Calculations on orthorhombic Ti2LaRbO6 (Amm2, orthorhombic) with PBEsol yield a volume of 12.1 Å³ per atom.